Simulation summary

NiGeF6 [R-3]; HISS; unit cell volume (hexagonal axes, 24 atoms): 291.6 Å³; volume per atom: 12.15 Å³
ordered Hg<sub>0.75</sub>Zn<sub>0.25</sub>Se<sub>0.75</sub>Te<sub>0.25</sub> [Pm]; PET-OMat-S (machine-learned potential); unit cell volume (8 atoms): 243.2 Å³
CaRu<sub>2</sub>As<sub>2</sub> [I4/mmm]; PBE; unit cell volume: 184.5 Å³; number of formula units Z: 2
AlBNSb [P-6m2]; LDA; unit cell volume: 76.18 Å³; number of atoms in the cell: 4; volume per atom: 19.05 Å³
RbAl<sub>3</sub>Te<sub>5</sub> [Cm]; r²SCAN; unit cell volume: 640.1 Å³; number of atoms in the cell: 18; volume per atom: 35.56 Å³
AlN [P6<sub>3</sub>/mmc]; LDA; unit cell volume: 33.14 Å³; number of formula units Z: 2
Ca<sub>12</sub>IrV<sub>7</sub>O<sub>32</sub> [P1]; r²SCAN; unit cell volume: 664.6 Å³; number of formula units Z: 1
Y4GaN5 [Pmn21]; r²SCAN; unit cell volume: 564.0 Å³; number of atoms in the cell: 40
LiNb<sub>2</sub>O<sub>5</sub> [Cmmm]; r²SCAN; unit cell volume (16 atoms): 194.2 Å³
ordered Si<sub>0.5</sub>Sn<sub>0.5</sub> [R3m]; rVV10; unit cell volume (hexagonal axes, 30 atoms): 844.2 Å³; volume per atom: 28.14 Å³
K<sub>2</sub>PbBr<sub>4</sub> [C2/m]; optPBE-vdW (remark: doubtful: it relaxed to a cell whose proportions differ from the given one's by over 8%); unit cell volume (14 atoms): 505.1 Å³; volume per atom: 36.08 Å³
La2ZnTiO6 [R-3]; PBEsol; unit cell volume (hexagonal axes): 362.4 Å³; number of atoms in the cell: 30
BiTa<sub>2</sub>S<sub>7</sub> [I4/mcm]; r2SCAN+rVV10; unit cell volume: 733.6 Å³; number of atoms in the cell: 40
Sc<sub>3</sub>S<sub>2</sub> [R-3m]; PET-OMat-S (machine-learned potential); unit cell volume (hexagonal axes): 294.8 Å³; number of formula units Z: 3
NbNi<sub>2</sub>Cu [Pmmn]; r²SCAN; unit cell volume: 99.14 Å³; number of formula units Z: 2
Cs2CuVTe3S [P-1]; r²SCAN; unit cell volume (16 atoms): 588.5 Å³